DFT results

B20-type manganese monogermanide by r²SCAN -> volume of the conventional unit cell 114.5 Å³, number of atoms in the cell 8
Zn5Sc (space group F-43m, no. 216) by LDA -> unit cell volume 356.0 Å³, number of atoms in the cell 24
C9H5NO3 (space group Pbcn, no. 60) by r2SCAN+rVV10 -> volume of the unit cell (72 atoms) 742.3 Å³
GaNiLa (space group P-6m2, no. 187) by MACE-MPA-0 (machine-learned potential) -> cell volume V 63.85 Å³, number of formula units Z 1, volume per atom 21.28 Å³
WRuN (space group Imma, no. 74) by HSE06 -> unit-cell volume (Z = 4) 138.2 Å³
NbTaTiC3 (space group P-3m1, no. 164) by MS-B86bl -> volume of the unit cell 130.1 Å³, number of formula units Z 2
Sn4Te3Se (space group Pm-3m) by r²SCAN -> unit cell volume (8 atoms) 248.5 Å³
aluminium oxide (Al2O3) (space group Pnnm, no. 58) by PBE -> cell volume (Z = 2) 138.2 Å³
Rh4Nb3TaLa2 (space group C222, no. 21) by SG4 -> unit cell volume 409.2 Å³, number of formula units Z 2
Li3H3N2 (space group Pm, no. 6) by r2SCAN+D4 -> unit-cell volume (8 atoms) 63.89 Å³, volume per atom 7.986 Å³
Mg4Hg2S2Te3Se (space group Cm, no. 8) by PET-OMAD-S (machine-learned potential) -> unit cell volume 692.9 Å³, number of formula units Z 2
Ni2BiScO6 (space group C2, no. 5) by PBE+U -> unit cell volume (Z = 4) 456.4 Å³
Hf2GeAs3 (space group P-4m2, no. 115) by r²SCAN -> unit-cell volume 111.7 Å³, number of atoms in the cell 6, volume per atom 18.62 Å³
Co4Ni5Pt9 (space group Cmmm) by r²SCAN -> conventional cell volume (Z = 2) 475.9 Å³
Hf2Ge (space group I4/mcm, no. 140) by OFR2 -> unit cell volume 225.5 Å³, number of formula units Z 4
cubic strontium titanium oxide by PBEsol -> volume of the conventional unit cell (Z = 1) 58.91 Å³